Computed values

* CaFeSn₃ (I4mm, #107): r2SCAN colour CIELAB (L*) 80, colour CIELAB (a*) 1, colour CIELAB (b*) 1, colour CIELAB (C*) 1
* TaMo₅Te₈ (101̄1) (P3₁, #144): r2SCAN surface energy 0.3 J/m2
* Ca₂Ga₁.₇₈₆Al₀.₂₁₄O₅ (Ima2, #46), substitutionally disordered alloy: HSE06 calculated band gap 4.2 eV
* MgCuGe (I4/mmm): r2SCAN resistivity times mean free path along worst axis 20.7 ×10⁻¹⁶ Ω m²
* RbBaVF₆ (P3m1, #156): r2SCAN+U electrons per atom (filled shells, F 2p) 5.7, band centre from the valence band top (filled shells, F 2p) -4.49 eV
* V₄C₃O (Cmmm, #65): PET-OMAD-S (machine-learned potential) shear modulus (Hill average) 159.8 GPa, Young's modulus (Hill average) 400.3 GPa, Poisson's ratio (Hill average) 0.252, longitudinal speed of sound in a polycrystal 8.947 km/s, transverse speed of sound in a polycrystal 5.149 km/s, elastic Debye temperature 824.3 K
* Li₂PbGeS₃Se (Cm, #8), +2% biaxial strain in the (010) plane, other dimensions held: HISS calculated band gap 3.0 eV
* La₂ZrSe₅ (Pnma, #62): r2SCAN+rVV10 electron density of states mass 0.81 m_e, effective density of conduction states at 300 K 1.8e+19 per cm³, distance to the next conduction band 0.25 eV, hole mass 0.52 m_e, hole density of states mass 0.52 m_e, effective density of valence states at 300 K 9.5e+18 per cm³
* Cs₂NiF₅ (P4/mmm, #123), -3.6% uniaxial strain along [001]: PBEsol+U largest spin moment on one atom 2.197 μB
* RbKBi2S4 (C2): HSE06 calculated least direct gap 2.40 eV, calculated band gap with spin-orbit coupling 1.86 eV, calculated least direct gap with spin-orbit coupling 1.86 eV
* Sc₃Pt₂Sn₃ (P6̄2m, #189): r2SCAN volume 20 Å³/atom
* Co₂Si₃P (P4̄m2, #115): r2SCAN reflectance (450 nm) 38 %, reflectance (550 nm) 35 %, reflectance (633 nm) 32 %, reflectance (650 nm) 31 %